{"compound": "Ag3Cu3Ti2", "space_group": "Pmm2, #25", "system": "(001)-plane biaxial strain: -1.2%", "method": "r²SCAN", "electronic DOS in a window of about ±0.2 eV centered on the Fermi energy [states/eV per atom]": 0.674, "E(ε) − E(0) [meV/atom]": 3.085, "half-trace of the in-plane stress tensor (compression negative) [GPa]": -2.727}
{"compound": "B4Fe2Mo", "space_group": "Immm, #71", "system": "(001)-oriented surface, t_film = 12.5 Å", "method": "PBEsol", "electronic DOS in a window of about ±0.2 eV centered on the Fermi energy [states/eV per atom]": 0.511, "spin polarisation of the electronic states near the Fermi level [%]": -47.69, "maximum local spin moment [Bohr magnetons]": 1.619}
{"compound": "CSiTi2", "space_group": "P4/mmm, #123", "system": "+1% [100] uniaxial strain", "method": "r²SCAN", "electronic DOS in a window of about ±0.2 eV centered on the Fermi energy [states/eV per atom]": 0.162, "average band velocity magnitude at EF [10⁵ m/s]": 3.910, "E(ε) − E(0) [meV/atom]": 1.005, "stress along the uniaxial loading direction (positive for tension) [GPa]": 2.367}
{"compound": "C2TiV2", "space_group": "R-3m, #166", "system": "(11-20)-oriented surface, t_film = 5.9 Å", "method": "PBEsol", "electronic DOS in a window of about ±0.2 eV centered on the Fermi energy [states/eV per atom]": 0.609}
{"compound": "AgAuHf", "system": "(110)-oriented film, thickness ≈ 8 Å, Hg substituted for the outermost Ag", "method": "HISS", "electronic DOS in a window of about ±0.2 eV centered on the Fermi energy [states/eV per atom]": 0.461}
{"compound": "AlRu2Sc2", "space_group": "Immm, #71", "system": "(001)-plane biaxial strain: -0.8%", "method": "PBEsol", "electronic DOS in a window of about ±0.2 eV centered on the Fermi energy [states/eV per atom]": 0.718, "E(ε) − E(0) [meV/atom]": 1.981, "half-trace of the in-plane stress tensor (compression negative) [GPa]": -2.210}
{"compound": "AlMo", "space_group": "P4/mmm, #123", "method": "LDA", "electronic DOS in a window of about ±0.2 eV centered on the Fermi energy [states/eV per atom]": 0.678, "average band velocity magnitude at EF [10⁵ m/s]": 6.747}
{"compound": "AgTi2Zr3", "space_group": "P4/mmm, #123", "system": "(110)-oriented surface, t_film = 6.5 Å", "method": "r2SCAN+SOC", "remark": "doubtful", "electronic DOS in a window of about ±0.2 eV centered on the Fermi energy [states/eV per atom]": 1.408}
{"compound": "Lu2Mn3NiSn4", "space_group": "C222", "method": "LDA", "electronic DOS in a window of about ±0.2 eV centered on the Fermi energy [states/eV per atom]": 0.908, "spin polarisation of the electronic states near the Fermi level [%]": -23.81, "maximum local spin moment [Bohr magnetons]": 2.627}
{"compound": "ScRuGa5", "space_group": "P4/mmm", "method": "HISS", "electronic DOS in a window of about ±0.2 eV centered on the Fermi energy [states/eV per atom]": 0.273}
{"compound": "AlBaCuZn", "space_group": "R3m, #160", "method": "LDA", "electronic DOS in a window of about ±0.2 eV centered on the Fermi energy [states/eV per atom]": 0.579, "average band velocity magnitude at EF [10⁵ m/s]": 4.675}
{"compound": "ZrScC4", "space_group": "P6/mmm", "method": "PBEsol", "electronic DOS in a window of about ±0.2 eV centered on the Fermi energy [states/eV per atom]": 0.289, "shear modulus (VRH average) [GPa]": 84.73, "VRH Young's modulus [GPa]": 229.8, "elastic constant C11 [GPa]": 372.7, "elastic constant C12 [GPa]": 267.9, "elastic constant C13 [GPa]": 208.6}
{"compound": "LaCo2SiAs", "space_group": "I4mm", "method": "PBEsol", "electronic DOS in a window of about ±0.2 eV centered on the Fermi energy [states/eV per atom]": 0.669, "spin polarisation of the electronic states near the Fermi level [%]": 23.00, "shear modulus (VRH average) [GPa]": 73.54, "VRH Young's modulus [GPa]": 185.0, "elastic constant C11 [GPa]": 235.2, "elastic constant C12 [GPa]": 66.36}
{"compound": "MgLu3O", "space_group": "Pm-3m", "method": "r²SCAN", "electronic DOS in a window of about ±0.2 eV centered on the Fermi energy [states/eV per atom]": 0.477}
{"compound": "B2 CoGa", "space_group": "Pm-3m, #221", "method": "r2SCAN+SOC", "electronic DOS in a window of about ±0.2 eV centered on the Fermi energy [states/eV per atom]": 0.617, "average band velocity magnitude at EF [10⁵ m/s]": 2.647}
{"compound": "HfNi4P2", "space_group": "P42/mnm, #136", "system": "(001)-oriented surface, t_film = 3.5 Å", "method": "PBEsol", "electronic DOS in a window of about ±0.2 eV centered on the Fermi energy [states/eV per atom]": 0.949}
{"compound": "L10 RhTi", "system": "strained +4.5% in shear between [100] and [001]", "method": "r²SCAN", "electronic DOS in a window of about ±0.2 eV centered on the Fermi energy [states/eV per atom]": 1.136, "average band velocity magnitude at EF [10⁵ m/s]": 3.635, "E(ε) − E(0) [meV/atom]": 4.268, "shear stress [GPa]": 2.295}
{"compound": "D022 Ni3V", "method": "PBEsol", "electronic DOS in a window of about ±0.2 eV centered on the Fermi energy [states/eV per atom]": 0.661, "average band velocity magnitude at EF [10⁵ m/s]": 2.734}
{"compound": "N3TiVZr", "space_group": "P3m1, #156", "system": "(11-20)-plane biaxial strain: -4.5%", "method": "rSCAN", "electronic DOS in a window of about ±0.2 eV centered on the Fermi energy [states/eV per atom]": 0.534}
{"compound": "AsCoTe", "space_group": "Pmn21, #31", "method": "LDA", "electronic DOS in a window of about ±0.2 eV centered on the Fermi energy [states/eV per atom]": 0.285}
{"compound": "CdSnAsSb", "space_group": "R3m", "system": "+3% uniaxial strain along [0001]", "method": "BLYP", "electronic DOS in a window of about ±0.2 eV centered on the Fermi energy [states/eV per atom]": 0.106, "E(ε) − E(0) [meV/atom]": 4.475, "stress along the uniaxial loading direction (positive for tension) [GPa]": 1.285}
{"compound": "In3BN2P2", "space_group": "P3m1", "system": "-3.6% biaxial strain in the (0001) plane, other dimensions held", "method": "HSE06", "electronic DOS in a window of about ±0.2 eV centered on the Fermi energy [states/eV per atom]": 0.066}
{"compound": "TiCoGe", "space_group": "P-62m", "method": "PBEsol+SOC", "electronic DOS in a window of about ±0.2 eV centered on the Fermi energy [states/eV per atom]": 0.829, "maximum local spin moment [Bohr magnetons]": 0.309, "maximum absolute site-resolved orbital moment m_orb [Bohr magnetons]": 0.016}
{"compound": "PtRu3", "space_group": "Pm-3m", "method": "rSCAN", "electronic DOS in a window of about ±0.2 eV centered on the Fermi energy [states/eV per atom]": 0.987, "average band velocity magnitude at EF [10⁵ m/s]": 6.241}